We ran r2SCAN meta-GGA on Au1 Ge1 Zr4 (space group P4/mcc, no. 124) and found that its colour CIELAB (L*) is 80, its colour CIELAB (a*) is -1, its colour CIELAB (b*) is 9 and its colour CIELAB (C*) is 9.
We ran r2SCAN meta-GGA on BaPd2PtAs2 (space group I4/mmm) and found that its colour CIELAB (L*) is 66, its colour CIELAB (a*) is -3, its colour CIELAB (b*) is 1 and its colour CIELAB (C*) is 3.
When Au3ZnGa2 (space group Pmmn) is calculated with r2SCAN meta-GGA, the colour CIELAB (L*) is 87, the colour CIELAB (a*) is -2, the colour CIELAB (b*) is 1 and the colour CIELAB (C*) is 2.
We ran r2SCAN meta-GGA on Ca1 Ga1 Ir1 Sn1 (space group C2/m, no. 12) and found that its colour CIELAB (L*) is 75, its colour CIELAB (a*) is 5, its colour CIELAB (b*) is 6 and its colour CIELAB (C*) is 8.
We ran r2SCAN meta-GGA on Ba1 Cu1 Ge2 (space group R-3m, no. 166) and found that its colour CIELAB (L*) is 75, its colour CIELAB (a*) is 2, its colour CIELAB (b*) is -2 and its colour CIELAB (C*) is 3.
When Co4 Fe1 (space group C2/m, no. 12) is calculated with r2SCAN meta-GGA, the colour CIELAB (L*) is 77, the colour CIELAB (a*) is 0.00, the colour CIELAB (b*) is -3 and the colour CIELAB (C*) is 3.
We ran r2SCAN meta-GGA on Hf4 Ru5 Sc1 (space group P4/mmm, no. 123) and found that its colour CIELAB (L*) is 76, its colour CIELAB (a*) is 3, its colour CIELAB (b*) is 6 and its colour CIELAB (C*) is 7.
When Al2 Pt2 Sr1 (space group P4/nmm, no. 129) is calculated with r2SCAN meta-GGA, the colour CIELAB (L*) is 85, the colour CIELAB (a*) is -2, the colour CIELAB (b*) is 8 and the colour CIELAB (C*) is 8.
When Co1 Fe1 Mn1 Si1 (space group F-43m, no. 216) is calculated with r2SCAN meta-GGA, the colour CIELAB (L*) is 80, the colour CIELAB (a*) is -3, the colour CIELAB (b*) is 4 and the colour CIELAB (C*) is 5.
We ran r2SCAN meta-GGA on Sr2IrCuN (space group P4/mmm) and found that its colour CIELAB (L*) is 76, its colour CIELAB (a*) is 2, its colour CIELAB (b*) is 2 and its colour CIELAB (C*) is 3.
When C1 Ge1 Mn3 (space group Pm-3m, no. 221) is calculated with r2SCAN meta-GGA, the colour CIELAB (L*) is 77, the colour CIELAB (a*) is -2, the colour CIELAB (b*) is 3 and the colour CIELAB (C*) is 4.
We ran r2SCAN meta-GGA on Au9 Ba1 Pd3 (space group C2/m, no. 12) and found that its colour CIELAB (L*) is 77, its colour CIELAB (a*) is 2, its colour CIELAB (b*) is 3 and its colour CIELAB (C*) is 4.